Computed values

Within GGA-PBEsol, SnZnMg (space group P63/mmc, No. 194) is found to have a formation energy of -0.06 eV per atom.

Ti6C4Sb (space group Cmcm, No. 63) was studied in r²SCAN, where its reflectance (450 nm) equals 47 %, its reflectance (550 nm) equals 46 %, its reflectance (633 nm) equals 47 % and its reflectance (650 nm) equals 47 %.

Within r²SCAN, LiKS2O7 (space group P-1, No. 2) is found to have an electron density of states mass of 0.63 m_e, an effective density of conduction states at 300 K of 1.3e+19 per cm³, a distance to the next conduction band of 0.97 eV, a hole mass of 9.2 m_e, a hole density of states mass of 11 m_e and an effective density of valence states at 300 K of 9.7e+20 per cm³.

C4H4AgN3O2 (space group Pca21) was studied in r²SCAN+rVV10, where its formation energy equals -0.24 eV per atom.

Within r²SCAN, Rh2CaAs2 (space group I4/mmm, No. 139) is found to have a field gradient Vzz (Ca) of -0.77 ×10²¹ V/m², a field gradient's asymmetry (Ca) of 0.00, a quadrupole coupling size (Ca) of 0.761 MHz, a highest NQR line (Ca) of 0.163 MHz, a field gradient Vzz (Rh) of -1.00 ×10²¹ V/m² and a field gradient's asymmetry (Rh) of 0.00.

CmPo2O5Br (space group I4/mmm, No. 139) was studied in r²SCAN, where its calculated least direct gap equals 2.65 eV.

Within r²SCAN, MgGa2S4 (space group I-4) is found to have a highest polar longitudinal frequency of 410 cm-1.

Within r²SCAN, Zr2BaO5 (space group C2/m, No. 12) is found to have a gap slope with pressure of -15.1 meV/GPa, a calculated gap slope with log volume of 1.83 eV, a calculated least direct gap slope with log volume of 2.45 eV and a hydrostatic bulk modulus of 121 GPa.